Simulation summary

Co2NiPd11Sb2 (I4/mmm) by PET-OMat-S (machine-learned potential) → unit-cell volume (32 atoms) 488.1 Å³
MoCu5 (Cmmm) by BEEF-vdW → volume of the unit cell (Z = 2) 156.0 Å³
Sc2InC (R-3m) by TM → volume of the unit cell (hexagonal axes) 218.9 Å³, number of formula units Z 3
GaBN2 (P3m1) by rMS-RPBEl → cell volume 34.82 Å³, number of atoms in the cell 4
AlBN₂ (P4̄m2) by PET-OMat-S (machine-learned potential) → conventional cell volume (8 atoms) 65.09 Å³
chromium(II) orthosilicate (Cr₂SiO₄) (Fddd) by HSE → volume of the conventional unit cell (56 atoms) 623.8 Å³, volume per atom 11.14 Å³
Ni4Cu4AlIn5 (Amm2) by GGA-PBEsol → unit-cell volume 403.2 Å³, number of atoms in the cell 28
Al₄CoBi₇O₁₈ (P1) by r²SCAN+rVV10 → cell volume V (30 atoms) 386.4 Å³
D022 trinickel aluminide by BEEF-vdW → unit-cell volume (8 atoms) 92.14 Å³
Fe3Co3Ni2 (Pmmm) by GGA-PBEsol → unit cell volume (8 atoms) 85.31 Å³, volume per atom 10.66 Å³
PtNiSi (F-43m) by GGA-PBEsol → cell volume 171.4 Å³, number of atoms in the cell 12
ordered AlP₀.₆Sb₀.₄ (R3m) by PET-OMat-S (machine-learned potential) → unit cell volume (hexagonal axes, 30 atoms) 728.9 Å³
OsCr₂O₆ (P4₂/mnm) by r²SCAN+rVV10 → volume of the unit cell 179.1 Å³, number of formula units Z 2
NbFeRa₂O₆ (R3̄m) by r²SCAN → unit cell volume (hexagonal axes) 843.6 Å³, number of atoms in the cell 60
Ge₂N₂O (Cmc2₁) by r²SCAN+D3(BJ)-ATM → unit cell volume (Z = 4) 273.4 Å³, volume per atom 13.67 Å³
Zr₇AuSr₁₆O₃₂ (P1̄) by r²SCAN0 → unit cell volume 845.6 Å³, number of formula units Z 1
PbZr₃Ca₄O₁₂ (Im3̄m) by MACE-MPA-0 (machine-learned potential) → volume of the unit cell 585.7 Å³, number of atoms in the cell 40
NiLiAsO₄ (P4₁22) by r²SCAN+U → unit cell volume 270.5 Å³, number of atoms in the cell 28
Co₅Fe₃ (Cmmm) by r²SCAN → unit cell volume (16 atoms) 180.8 Å³, volume per atom 11.30 Å³
VCo2Ir (P4/mmm) by r²SCAN → unit cell volume 48.12 Å³, number of atoms in the cell 4
Mg2La2Ag2SiGe3 (C2) by DFT-LDA → volume of the conventional unit cell 404.1 Å³, number of formula units Z 2
Si₃Sn (P4̄m2) by GGA-PBE → unit cell volume 95.57 Å³, number of formula units Z 1
KI (Pm-3m) by r²SCAN → volume of the conventional unit cell 79.17 Å³, number of atoms in the cell 2
NiLuGe₂Si (Cmmm) by r²SCAN → cell volume V 334.8 Å³, number of atoms in the cell 20